trigonal ZnMgSeS (P3m1, trigonal)
functional: Slack's formula on r2SCAN's elastic constants
lattice thermal conductivity at 300 K by Slack's formula: 3.8 W/(m K)

La2MgPdO6 (P21/c)
functional: Slack's formula on r2SCAN's elastic constants
lattice thermal conductivity at 300 K by Slack's formula: 6.4 W/(m K)